Calculations on LuAuO<sub>2</sub> [R-3m] with SevenNet-l3i5 (machine-learned potential) (remark: without LO-TO splitting) yield a top optical phonon of 612 cm⁻¹.
With PBEsol, we obtain for RaAuSeF [P4/nmm] (remark: without LO-TO splitting) a top optical phonon of 244 cm⁻¹.
With r²SCAN, we obtain for cobalt mononitride [F-43m] (remark: without LO-TO splitting) a top optical phonon of 633 cm⁻¹.
With SevenNet-l3i5 (machine-learned potential), we obtain for Cs4RbCuO2Se [P4/mmm] (remark: without LO-TO splitting) a top optical phonon of 620 cm⁻¹.
With r²SCAN, we obtain for AgAuSe<sub>2</sub> [C2/m] (remark: without LO-TO splitting) a top optical phonon of 216 cm⁻¹.
With SevenNet-l3i5 (machine-learned potential), we obtain for SnGe<sub>4</sub>Se<sub>4</sub>Te [R3m] (remark: without LO-TO splitting) a top optical phonon of 197 cm⁻¹.
Calculations on Li<sub>2</sub>MnP<sub>4</sub>O<sub>12</sub> [Pnma] with r2SCAN+U (remark: has imaginary modes; without LO-TO splitting) yield a top optical phonon of 1349 cm⁻¹.
With SevenNet-l3i5 (machine-learned potential), we obtain for SrAu<sub>2</sub>O<sub>2</sub> [I4<sub>1</sub>/amd] (remark: without LO-TO splitting) a top optical phonon of 522 cm⁻¹.
Calculations on Tl2BiInS4 [C2/m] with r²SCAN (remark: without LO-TO splitting) yield a top optical phonon of 263 cm⁻¹.
With PET-OMat-S (machine-learned potential), we obtain for Ni<sub>3</sub>Sn<sub>4</sub> [C2/m] (remark: without LO-TO splitting) a top optical phonon of 237 cm⁻¹.
Calculations on K<sub>2</sub>H<sub>6</sub>GeO<sub>6</sub> [R-3] with PBEsol (remark: without LO-TO splitting) yield a top optical phonon of 3282 cm⁻¹.
Calculations on TaRh<sub>2</sub>B<sub>4</sub> [Immm] with SevenNet-0 (machine-learned potential) (remark: doubtful: it relaxed to a cell whose proportions differ from the given one's by over 8%; without LO-TO splitting) yield a top optical phonon of 628 cm⁻¹.